InScAlN3 (C2/m, monoclinic) was studied in HSE06, where its conventional cell volume (24 atoms) equals 256.8 Å³.